Simulation summary

With DFT-HSE06, we obtain for Ba2 Cr2 O13 Ti4 (C2/m) a theoretical E_g of 3.6 eV.